* rhombohedral Sc$_2$Zn$_{16}$Al in R3m: r2SCAN reflectance at 450 nm 66 %, reflectance at 550 nm 60 %, reflectance at 633 nm 59 %, reflectance at 650 nm 59 %
* LiCuO2 in C2/m: r2SCAN+U+rVV10 density 4.68 g/cm^3, energy above the convex hull of competing phases 21 meV atom⁻¹
* tetragonal V$_6$MnGe in P4/mmm: r2SCAN largest atomic magnetic moment 1.80 Bohr magnetons, J$_s$ 0.08 T, Fermi-level spin polarization magnitude 63 %, energy gain of the FM state over the most stable alternative spin configuration 9 meV per magnetic atom
* orthorhombic ScCoP(101) surface in Pnma, top layer ScP, then Sc: r2SCAN surface energy σ 1.60 J m⁻²
* orthorhombic KLa$_2$CuS$_4$ in Cmcm: r2SCAN+rVV10 E above hull 12 meV atom⁻¹, cohesive energy 5.18 eV per atom, density 4.14 g/cm^3
* SrTi8NbGa26AlO5 in I4mm: r2SCAN atomic volume 14.7 Å³ per atom
* ScTi electrode on a-Al$_2$O$_3$: r2SCAN (remark: a learned potential made the glass) vacuum work function of the electrode cleaved from the insulator 3.13 eV, work of adhesion W$_{ad}$ for rigid separation 4.59 J m⁻²
* tetragonal diindium selenide in I4$_1$/amd: r2SCAN+rVV10 unscreened plasma energy of the conduction electrons 2.97 eV, lowest bare plasma energy over all polarisations 2.86 eV, lowest plasmon frequency 13.53 eV, solar absorptance at zero transmittance 47 %, daylight transmission at 10 nm thickness 19 %, hyperbolic bandwidth 0.00 eV
* hexagonal ZrNi$_3$(0001) grown on InSe(0001) (P$\bar{6}$m2): r2SCAN+rVV10 shortest interatomic distance across the interface 2.27 Å, interfacial dipole shift -0.184 eV
* orthorhombic Al$_4$As$_3$Sb in Pmm2, under an applied pressure of 4.5 GPa: DSH computed E$_g$ 1.42 eV
* TiMoPtAl in Pmmm: rSCAN (remark: doubtful: it includes the strain energy of another functional's geometry) ΔE$_f$ -0.67 eV per atom
* tetragonal ScNb$_4$Cu in P4/mmm: PBEsol (remark: doubtful: the cell is unstable against strain in DFT) elastic tensor component C$_{11}$ 210.3 GPa, elastic tensor component C$_{12}$ 111.9 GPa, elastic tensor component C$_{13}$ 107.4 GPa, elastic tensor component C$_{33}$ 232.3 GPa, elastic tensor component C$_{44}$ 36.52 GPa
* tetragonal Li$_2$Pd$_2$H$_5$ in P4/mmm: PBEsol ΔE$_f$ -0.38 eV per atom
* β-Ga2O3 in C2/m, Be on Ga's site next to S on O's site: HSE06 metastable (3+/2+) triple donor level above the valence band 2.39 eV, metastable (3+/2+) triple donor level below the conduction band 1.79 eV, metastable (2+/+) double donor level above the valence band 1.17 eV, metastable (2+/+) double donor level below the conduction band 3.02 eV, metastable (+/0) donor level above the valence band 2.23 eV, metastable (+/0) donor level below the conduction band 1.95 eV
* orthorhombic CuGe$_2$P$_3$ in Imm2: r2SCAN interband contribution to ε$_2$ at 0.5 eV 2.0, interband contribution to ε$_2$ at 0.75 eV 2.4, interband contribution to ε$_2$ at 1 eV 2.6, interband contribution to ε$_2$ at 1.25 eV 2.9, interband contribution to ε$_2$ at 1.5 eV 4.2, interband contribution to ε$_2$ at 2 eV 9.5
* La2SiO4Se in Pbcm, Si vacancy: r2SCAN with HSE06 band edges (remark: further charges may be stable) (3-/4-) transition level above the valence band 0.96 eV, (3-/4-) transition level below the conduction band 2.79 eV
* NiAs-type magnesium telluride(11$\bar{2}$4) surface in P6$_3$/mmc, top layer MgTe, then MgTe: r2SCAN+rVV10 surface energy σ 0.54 J m⁻²
* Ba3Pt2Sb4 in C2/m: r2SCAN+rVV10 unscreened plasma energy of the conduction electrons 1.87 eV, lowest bare plasma energy over all polarisations 1.29 eV, lowest plasmon frequency 11.45 eV, solar absorptance at zero transmittance 57 %, daylight transmission at 10 nm thickness 33 %, hyperbolic bandwidth 0.00 eV
* monoclinic CsNaLiAs in P2$_1$/m: HSE06 computed E$_g$ 1.09 eV
* monoclinic BiIn$_3$Te$_6$ in P2$_1$/m: r2SCAN+rVV10 computed E$_g$ 0.06 eV
* CaSnO$_3$/PbTiO$_3$ heterostructure (substrate: PrScO$_3$(001)): a dielectric-dependent hybrid + SOC E$_v$(CaSnO$_3$) - E$_v$(PbTiO$_3$) -1.87 eV, computed bandgap of CaSnO$_3$ 4.61 eV, computed bandgap of PbTiO$_3$ 2.30 eV
* InHBrI in R3m: rVV10 lowest q = 0 optical phonon frequency ν$_{opt}$ (minus sign if imaginary) -369.2 cm-1
* tetragonal Mg$_2$Rh$_5$GaSi$_2$ in P4/mbm: r2SCAN worst-axis ρ$_{0λ}$ 51.1 ×10⁻¹⁶ Ω m²
* tetragonal CrGeSbO$_6$ in P4$_2$nm: r2SCAN+U ratio of bulk modulus to shear modulus 1.82, v$_l$ 8.10 km s⁻¹, transverse sound velocity 4.56 km s⁻¹, average acoustic velocity 5.07 km s⁻¹, Debye characteristic temperature 695 K, glass limit of κ$_{lat}$ 2.0 W m-1 K-1